Calculated properties

r²SCAN+U run on 2H delafossite cuprous ferrite (CuFeO2) finished: constant-volume heat capacity (Cv, 50 K) = 16.0 J/(mol K), constant-volume heat capacity (Cv, 100 K) = 35.6 J/(mol K), constant-volume heat capacity (Cv, 200 K) = 64.0 J/(mol K), constant-volume heat capacity (Cv, 298 K) = 78.8 J/(mol K), constant-volume heat capacity (Cv, 600 K) = 93.6 J/(mol K), constant-volume heat capacity (Cv, 1000 K) = 97.2 J/(mol K); vs lab value: CuFeO2 (R-3m): heat capacity = 19.13 cal/(mol K) (298 K)
r²SCAN+rVV10 run on monoclinic S1 Se1 Zr1 in P2_1/m, monoclinic finished: constant-volume heat capacity (Cv, 50 K) = 19.2 J/(mol K), constant-volume heat capacity (Cv, 100 K) = 43.8 J/(mol K), constant-volume heat capacity (Cv, 200 K) = 63.6 J/(mol K), constant-volume heat capacity (Cv, 298 K) = 69.3 J/(mol K), constant-volume heat capacity (Cv, 600 K) = 73.5 J/(mol K), constant-volume heat capacity (Cv, 1000 K) = 74.4 J/(mol K)
r2SCAN meta-GGA run on tetragonal scandium hafnium tantalum oxide (ScHfTaO6) in P4_2nm, tetragonal finished: constant-volume heat capacity (Cv, 50 K) = 24.3 J/(mol K), constant-volume heat capacity (Cv, 100 K) = 66.6 J/(mol K), constant-volume heat capacity (Cv, 200 K) = 134.1 J/(mol K), constant-volume heat capacity (Cv, 298 K) = 170.1 J/(mol K), constant-volume heat capacity (Cv, 600 K) = 207.9 J/(mol K), constant-volume heat capacity (Cv, 1000 K) = 217.8 J/(mol K)
r2SCAN meta-GGA run on Li3Sc(BO3)2 in P21/c finished: constant-volume heat capacity (Cv, 50 K) = 14 J/(mol K), constant-volume heat capacity (Cv, 100 K) = 61 J/(mol K), constant-volume heat capacity (Cv, 200 K) = 143 J/(mol K), constant-volume heat capacity (Cv, 298 K) = 191 J/(mol K), constant-volume heat capacity (Cv, 600 K) = 257 J/(mol K), constant-volume heat capacity (Cv, 1000 K) = 281 J/(mol K)
r²SCAN+U run on monoclinic cesium chromium vanadium oxide (CsCrV2O7) in P2/c, monoclinic finished: constant-volume heat capacity (Cv, 50 K) = 34 J/(mol K), constant-volume heat capacity (Cv, 100 K) = 84 J/(mol K), constant-volume heat capacity (Cv, 200 K) = 158 J/(mol K), constant-volume heat capacity (Cv, 298 K) = 201 J/(mol K), constant-volume heat capacity (Cv, 600 K) = 250 J/(mol K), constant-volume heat capacity (Cv, 1000 K) = 265 J/(mol K)
r2SCAN meta-GGA run on AgScSe2 in P-3m1 finished: constant-volume heat capacity (Cv, 50 K) = 42.0 J/(mol K), constant-volume heat capacity (Cv, 100 K) = 73.6 J/(mol K), constant-volume heat capacity (Cv, 200 K) = 91.6 J/(mol K), constant-volume heat capacity (Cv, 298 K) = 96.0 J/(mol K), constant-volume heat capacity (Cv, 600 K) = 98.8 J/(mol K), constant-volume heat capacity (Cv, 1000 K) = 99.6 J/(mol K)
r2SCAN meta-GGA run on tetragonal potassium gold oxide (KAuO) in I4/mmm, tetragonal finished: constant-volume heat capacity (Cv, 50 K) = 26.4 J/(mol K), constant-volume heat capacity (Cv, 100 K) = 44.4 J/(mol K), constant-volume heat capacity (Cv, 200 K) = 59.4 J/(mol K), constant-volume heat capacity (Cv, 298 K) = 66.0 J/(mol K), constant-volume heat capacity (Cv, 600 K) = 72.3 J/(mol K), constant-volume heat capacity (Cv, 1000 K) = 73.8 J/(mol K)
r²SCAN+rVV10 run on monoclinic C4H9CuNO3 in P2_1/c, monoclinic finished: constant-volume heat capacity (Cv, 50 K) = 36 J/(mol K), constant-volume heat capacity (Cv, 100 K) = 79 J/(mol K), constant-volume heat capacity (Cv, 200 K) = 131 J/(mol K), constant-volume heat capacity (Cv, 298 K) = 171 J/(mol K), constant-volume heat capacity (Cv, 600 K) = 272 J/(mol K), constant-volume heat capacity (Cv, 1000 K) = 344 J/(mol K)
r2SCAN meta-GGA run on monoclinic calcium zirconium tin nitride (Ca3Zr2SnN6) in C2/m, monoclinic finished: constant-volume heat capacity (Cv, 50 K) = 28 J/(mol K), constant-volume heat capacity (Cv, 100 K) = 92 J/(mol K), constant-volume heat capacity (Cv, 200 K) = 193 J/(mol K), constant-volume heat capacity (Cv, 298 K) = 240 J/(mol K), constant-volume heat capacity (Cv, 600 K) = 282 J/(mol K), constant-volume heat capacity (Cv, 1000 K) = 293 J/(mol K)
r²SCAN+rVV10 run on rhombohedral calcium indium arsenide (CaIn2As2) in R-3m, rhombohedral finished: constant-volume heat capacity (Cv, 50 K) = 46.0 J/(mol K), constant-volume heat capacity (Cv, 100 K) = 89.0 J/(mol K), constant-volume heat capacity (Cv, 200 K) = 113.5 J/(mol K), constant-volume heat capacity (Cv, 298 K) = 119.5 J/(mol K), constant-volume heat capacity (Cv, 600 K) = 123.5 J/(mol K), constant-volume heat capacity (Cv, 1000 K) = 124.0 J/(mol K)
r²SCAN+U run on tetragonal magnesium cobalt manganese oxide (Mg14CoMnO16) in P4/mmm, tetragonal finished: constant-volume heat capacity (Cv, 50 K) = 19 J/(mol K), constant-volume heat capacity (Cv, 100 K) = 147 J/(mol K), constant-volume heat capacity (Cv, 200 K) = 445 J/(mol K), constant-volume heat capacity (Cv, 298 K) = 598 J/(mol K), constant-volume heat capacity (Cv, 600 K) = 739 J/(mol K), constant-volume heat capacity (Cv, 1000 K) = 778 J/(mol K)
r²SCAN+rVV10 run on orthorhombic As1 Au1 S1 in Pca2_1, orthorhombic finished: constant-volume heat capacity (Cv, 50 K) = 23.4 J/(mol K), constant-volume heat capacity (Cv, 100 K) = 44.1 J/(mol K), constant-volume heat capacity (Cv, 200 K) = 63.0 J/(mol K), constant-volume heat capacity (Cv, 298 K) = 69.0 J/(mol K), constant-volume heat capacity (Cv, 600 K) = 73.2 J/(mol K), constant-volume heat capacity (Cv, 1000 K) = 74.4 J/(mol K)
r2SCAN meta-GGA run on hexagonal Sc-Pd-Au-In compound Sc3PdAu2In3 in P-62m, hexagonal finished: constant-volume heat capacity (Cv, 50 K) = 87.3 J/(mol K), constant-volume heat capacity (Cv, 100 K) = 163.8 J/(mol K), constant-volume heat capacity (Cv, 200 K) = 206.1 J/(mol K), constant-volume heat capacity (Cv, 298 K) = 216.0 J/(mol K), constant-volume heat capacity (Cv, 600 K) = 222.3 J/(mol K), constant-volume heat capacity (Cv, 1000 K) = 224.1 J/(mol K)
r2SCAN meta-GGA run on 6H-perovskite Ba3HoRu2O9 finished: constant-volume heat capacity (Cv, 50 K) = 75 J/(mol K), constant-volume heat capacity (Cv, 100 K) = 160 J/(mol K), constant-volume heat capacity (Cv, 200 K) = 260 J/(mol K), constant-volume heat capacity (Cv, 298 K) = 306 J/(mol K), constant-volume heat capacity (Cv, 600 K) = 354 J/(mol K), constant-volume heat capacity (Cv, 1000 K) = 366 J/(mol K)
r2SCAN meta-GGA run on orthorhombic barium metaniobate (BaNb2O6) in Pbam, orthorhombic finished: constant-volume heat capacity (Cv, 50 K) = 33.3 J/(mol K), constant-volume heat capacity (Cv, 100 K) = 78.3 J/(mol K), constant-volume heat capacity (Cv, 200 K) = 142.2 J/(mol K), constant-volume heat capacity (Cv, 298 K) = 174.6 J/(mol K), constant-volume heat capacity (Cv, 600 K) = 208.8 J/(mol K), constant-volume heat capacity (Cv, 1000 K) = 218.7 J/(mol K)
r2SCAN meta-GGA run on B-type aluminum metaphosphate (AlP3O9) in P2_1/c, monoclinic finished: constant-volume heat capacity (Cv, 50 K) = 21 J/(mol K), constant-volume heat capacity (Cv, 100 K) = 62 J/(mol K), constant-volume heat capacity (Cv, 200 K) = 140 J/(mol K), constant-volume heat capacity (Cv, 298 K) = 191 J/(mol K), constant-volume heat capacity (Cv, 600 K) = 269 J/(mol K), constant-volume heat capacity (Cv, 1000 K) = 300 J/(mol K)
r2SCAN meta-GGA run on BaMgSn in Pnma finished: constant-volume heat capacity (Cv, 50 K) = 35.7 J/(mol K), constant-volume heat capacity (Cv, 100 K) = 58.2 J/(mol K), constant-volume heat capacity (Cv, 200 K) = 69.6 J/(mol K), constant-volume heat capacity (Cv, 298 K) = 72.3 J/(mol K), constant-volume heat capacity (Cv, 600 K) = 74.1 J/(mol K), constant-volume heat capacity (Cv, 1000 K) = 74.7 J/(mol K)
r2SCAN meta-GGA run on HfVSi in P4/nmm finished: constant-volume heat capacity (Cv, 50 K) = 12.3 J/(mol K), constant-volume heat capacity (Cv, 100 K) = 33.3 J/(mol K), constant-volume heat capacity (Cv, 200 K) = 57.0 J/(mol K), constant-volume heat capacity (Cv, 298 K) = 65.7 J/(mol K), constant-volume heat capacity (Cv, 600 K) = 72.3 J/(mol K), constant-volume heat capacity (Cv, 1000 K) = 73.8 J/(mol K)
r2SCAN meta-GGA run on rhombohedral chromium(III) selenide (Cr2Se3) finished: constant-volume heat capacity (Cv, 50 K) = 30.0 J/(mol K), constant-volume heat capacity (Cv, 100 K) = 75.0 J/(mol K), constant-volume heat capacity (Cv, 200 K) = 108.0 J/(mol K), constant-volume heat capacity (Cv, 298 K) = 116.5 J/(mol K), constant-volume heat capacity (Cv, 600 K) = 122.5 J/(mol K), constant-volume heat capacity (Cv, 1000 K) = 124.0 J/(mol K); vs lab value: Cr2Se3 (α): heat capacity = 120.8 J/(mol K) (298.15 K)
r2SCAN meta-GGA run on orthorhombic Al1 Be1 Na3 O8 Si2 in P2_12_12, orthorhombic finished: constant-volume heat capacity (Cv, 50 K) = 30 J/(mol K), constant-volume heat capacity (Cv, 100 K) = 96 J/(mol K), constant-volume heat capacity (Cv, 200 K) = 192 J/(mol K), constant-volume heat capacity (Cv, 298 K) = 250 J/(mol K), constant-volume heat capacity (Cv, 600 K) = 328 J/(mol K), constant-volume heat capacity (Cv, 1000 K) = 356 J/(mol K)
r2SCAN meta-GGA run on rhombohedral Al3 B4 La1 O12 in R32, rhombohedral finished: constant-volume heat capacity (Cv, 50 K) = 22 J/(mol K), constant-volume heat capacity (Cv, 100 K) = 84 J/(mol K), constant-volume heat capacity (Cv, 200 K) = 210 J/(mol K), constant-volume heat capacity (Cv, 298 K) = 294 J/(mol K), constant-volume heat capacity (Cv, 600 K) = 414 J/(mol K), constant-volume heat capacity (Cv, 1000 K) = 464 J/(mol K)
r²SCAN+rVV10 run on CdS in R3m finished: constant-volume heat capacity (Cv, 50 K) = 17.6 J/(mol K), constant-volume heat capacity (Cv, 100 K) = 30.2 J/(mol K), constant-volume heat capacity (Cv, 200 K) = 42.4 J/(mol K), constant-volume heat capacity (Cv, 298 K) = 46.2 J/(mol K), constant-volume heat capacity (Cv, 600 K) = 49.0 J/(mol K), constant-volume heat capacity (Cv, 1000 K) = 49.6 J/(mol K); vs lab value: CdS (wurtzite, P63mc): heat capacity = 47.4 J/(mol K) (298 K)
r2SCAN meta-GGA run on CaZn2TeO6 in R3 finished: constant-volume heat capacity (Cv, 50 K) = 34 J/(mol K), constant-volume heat capacity (Cv, 100 K) = 84 J/(mol K), constant-volume heat capacity (Cv, 200 K) = 154 J/(mol K), constant-volume heat capacity (Cv, 298 K) = 192 J/(mol K), constant-volume heat capacity (Cv, 600 K) = 232 J/(mol K), constant-volume heat capacity (Cv, 1000 K) = 243 J/(mol K)
r2SCAN meta-GGA run on orthorhombic copper manganese tin sulfide (CuMnSnS4) in Imma, orthorhombic finished: constant-volume heat capacity (Cv, 50 K) = 39.2 J/(mol K), constant-volume heat capacity (Cv, 100 K) = 93.8 J/(mol K), constant-volume heat capacity (Cv, 200 K) = 144.2 J/(mol K), constant-volume heat capacity (Cv, 298 K) = 159.6 J/(mol K), constant-volume heat capacity (Cv, 600 K) = 170.8 J/(mol K), constant-volume heat capacity (Cv, 1000 K) = 172.9 J/(mol K)
r2SCAN meta-GGA run on orthorhombic potassium tetrafluoroindate (KInF4) in Pnma, orthorhombic finished: constant-volume heat capacity (Cv, 50 K) = 38.4 J/(mol K), constant-volume heat capacity (Cv, 100 K) = 79.8 J/(mol K), constant-volume heat capacity (Cv, 200 K) = 117.0 J/(mol K), constant-volume heat capacity (Cv, 298 K) = 132.0 J/(mol K), constant-volume heat capacity (Cv, 600 K) = 144.6 J/(mol K), constant-volume heat capacity (Cv, 1000 K) = 147.6 J/(mol K)
r2SCAN meta-GGA run on trigonal As2 Ca1 O6 in P-31m, trigonal finished: constant-volume heat capacity (Cv, 50 K) = 14.4 J/(mol K), constant-volume heat capacity (Cv, 100 K) = 49.5 J/(mol K), constant-volume heat capacity (Cv, 200 K) = 113.4 J/(mol K), constant-volume heat capacity (Cv, 298 K) = 154.8 J/(mol K), constant-volume heat capacity (Cv, 600 K) = 201.6 J/(mol K), constant-volume heat capacity (Cv, 1000 K) = 216.0 J/(mol K)
r²SCAN+rVV10 run on trigonal cadmium zinc telluride (CdZn4Te5) in P3m1, trigonal finished: constant-volume heat capacity (Cv, 50 K) = 110 J/(mol K), constant-volume heat capacity (Cv, 100 K) = 189 J/(mol K), constant-volume heat capacity (Cv, 200 K) = 231 J/(mol K), constant-volume heat capacity (Cv, 298 K) = 241 J/(mol K), constant-volume heat capacity (Cv, 600 K) = 247 J/(mol K), constant-volume heat capacity (Cv, 1000 K) = 249 J/(mol K)
r2SCAN meta-GGA run on A15 V3Ir in Pm-3n finished: constant-volume heat capacity (Cv, 50 K) = 13.6 J/(mol K), constant-volume heat capacity (Cv, 100 K) = 47.6 J/(mol K), constant-volume heat capacity (Cv, 200 K) = 80.4 J/(mol K), constant-volume heat capacity (Cv, 298 K) = 90.0 J/(mol K), constant-volume heat capacity (Cv, 600 K) = 97.2 J/(mol K), constant-volume heat capacity (Cv, 1000 K) = 98.8 J/(mol K)
r²SCAN+U run on orthorhombic francium nickel aluminum fluoride (FrNiAlF6) in Imma, orthorhombic finished: constant-volume heat capacity (Cv, 50 K) = 43.2 J/(mol K), constant-volume heat capacity (Cv, 100 K) = 90.0 J/(mol K), constant-volume heat capacity (Cv, 200 K) = 153.9 J/(mol K), constant-volume heat capacity (Cv, 298 K) = 183.6 J/(mol K), constant-volume heat capacity (Cv, 600 K) = 212.4 J/(mol K), constant-volume heat capacity (Cv, 1000 K) = 219.6 J/(mol K)
r2SCAN meta-GGA run on TiCoP in Pnma finished: constant-volume heat capacity (Cv, 50 K) = 4.8 J/(mol K), constant-volume heat capacity (Cv, 100 K) = 24.9 J/(mol K), constant-volume heat capacity (Cv, 200 K) = 52.8 J/(mol K), constant-volume heat capacity (Cv, 298 K) = 63.3 J/(mol K), constant-volume heat capacity (Cv, 600 K) = 71.7 J/(mol K), constant-volume heat capacity (Cv, 1000 K) = 73.8 J/(mol K)
r2SCAN meta-GGA run on monoclinic La2 O4 in C2/m, monoclinic finished: constant-volume heat capacity (Cv, 50 K) = 22.2 J/(mol K), constant-volume heat capacity (Cv, 100 K) = 63.6 J/(mol K), constant-volume heat capacity (Cv, 200 K) = 108.0 J/(mol K), constant-volume heat capacity (Cv, 298 K) = 126.0 J/(mol K), constant-volume heat capacity (Cv, 600 K) = 142.2 J/(mol K), constant-volume heat capacity (Cv, 1000 K) = 147.0 J/(mol K)
r2SCAN meta-GGA run on B2 ZrRu finished: constant-volume heat capacity (Cv, 50 K) = 10.4 J/(mol K), constant-volume heat capacity (Cv, 100 K) = 30.6 J/(mol K), constant-volume heat capacity (Cv, 200 K) = 43.6 J/(mol K), constant-volume heat capacity (Cv, 298 K) = 47.0 J/(mol K), constant-volume heat capacity (Cv, 600 K) = 49.2 J/(mol K), constant-volume heat capacity (Cv, 1000 K) = 49.6 J/(mol K)